Calculated properties

hybrid DFT (HSE06) gives a (10-11)-oriented surface of Ta7Rh6 (R-3m) (d_slab = 4.4 Å) a DOS near EF (about ±0.2 eV) of 0.721 states/eV per atom.

hybrid DFT (HSE06) predicts that Ta2CuPdAl2 (C2/m) has a DOS near EF (about ±0.2 eV) of 0.451 states/eV per atom.

r²SCAN+rVV10 gives a (101)-oriented surface of Ag4Cu (P4/mmm) (d_slab = 8.4 Å) a DOS near EF (about ±0.2 eV) of 0.309 states/eV per atom.

rVV10 gives Ge3SnTe4 (I-42m) a DOS near EF (about ±0.2 eV) of 0.458 states/eV per atom.

DFT (r2SCAN) gives Nb4Ni (Fmmm) (at 4 GPa) a DOS near EF (about ±0.2 eV) of 0.947 states/eV per atom.

optB88-vdW predicts that Au (I4/mmm) has a DOS near EF (about ±0.2 eV) of 0.287 states/eV per atom and an average Fermi velocity of 13.71 10⁵ m/s.

hybrid DFT (HSE06) predicts that WCuAl (P3_112) has a DOS near EF (about ±0.2 eV) of 0.331 states/eV per atom.

DFT (r2SCAN) gives CoAg2Cu (P4/mmm) a DOS near EF (about ±0.2 eV) of 0.380 states/eV per atom and a max. atomic spin moment ms of 2.075 μ_B.

vdW-DF-cx predicts that W4Al3 (I4/mmm) has a DOS near EF (about ±0.2 eV) of 0.489 states/eV per atom.

DFT (LDA) predicts that Pt5IrGe3 (Amm2) has a DOS near EF (about ±0.2 eV) of 0.460 states/eV per atom.

hybrid DFT (HSE06) gives a (101)-oriented surface of PdAgSn4 (P4/mmm) (d_slab = 7.6 Å) (remark: doubtful) a DOS near EF (about ±0.2 eV) of 0.315 states/eV per atom.

DFT (LDA) gives Ru3InSi2 (P4/mmm) a DOS near EF (about ±0.2 eV) of 0.541 states/eV per atom.

DFT (LDA) gives MgIn2 (I4/mmm) (+4.5% [110] uniaxial strain) a DOS near EF (about ±0.2 eV) of 0.417 states/eV per atom, an average Fermi velocity of 11.57 10⁵ m/s and a uniaxial stress (tension positive) of 0.946 GPa.

DFT (LDA) gives RhCo3 (P-6m2) (-0.5% [0001] uniaxial strain) a DOS near EF (about ±0.2 eV) of 1.333 states/eV per atom, an average Fermi velocity of 2.542 10⁵ m/s, a spin polarization near the Fermi level of -0.92 % and a max. atomic spin moment ms of 1.628 μ_B.

hybrid DFT (HSE06) predicts that Co5Al4Pb (P4/mmm) has a DOS near EF (about ±0.2 eV) of 0.224 states/eV per atom.

hybrid DFT (HSE06) predicts that IrPt4 (I4/m) (+1% uniaxial strain along [110]) has a DOS near EF (about ±0.2 eV) of 0.995 states/eV per atom, an E(ε) − E(0) of 0.635 meV atom⁻¹ and a uniaxial stress (tension positive) of 1.252 GPa.

DFT-PBEsol gives SnTiH6 (Fm-3m) a DOS near EF (about ±0.2 eV) of 0.845 states/eV per atom, a spin polarization near the Fermi level of 89.74 % and a max. atomic spin moment ms of 1.137 μ_B.

DFT-PBEsol predicts that Ba2Pt3AuSn4 (P-4m2) has a DOS near EF (about ±0.2 eV) of 0.491 states/eV per atom.

r²SCAN-L predicts that SbBSe (R-3m) (+4.5% biaxial (0001) strain at constant perpendicular cell length) has a DOS near EF (about ±0.2 eV) of 0.149 states/eV per atom.

hybrid DFT (HSE06) predicts that a (100)-oriented slab of BaSr8Ca4 (approximately 7 Å thick, indexed in the ordered unit cell, with Na on the outermost Ca sites) (remark: doubtful) has a DOS near EF (about ±0.2 eV) of 0.864 states/eV per atom.

DFT (r2SCAN) gives VSn2 (P6422) a DOS near EF (about ±0.2 eV) of 0.240 states/eV per atom, a spin polarization near the Fermi level of -88.64 % and a max. atomic spin moment ms of 1.248 μ_B.

DFT-PBEsol predicts that AgCo4Ni3 (P3m1) ((0001) in-plane biaxial strain of -1.5%) has a DOS near EF (about ±0.2 eV) of 1.014 states/eV per atom, a spin polarization near the Fermi level of -66.80 %, a max. atomic spin moment ms of 1.712 μ_B, an E(ε) − E(0) of 7.788 meV atom⁻¹ and a mean in-plane stress σ∥ (positive = tensile) of -7.708 GPa.

DFT-PBEsol gives MgHg2Se3 (P-3m1) a DOS near EF (about ±0.2 eV) of 0.436 states/eV per atom.

DFT (LDA) predicts that Na2CdSbH (P4/mmm) has a DOS near EF (about ±0.2 eV) of 0.180 states/eV per atom.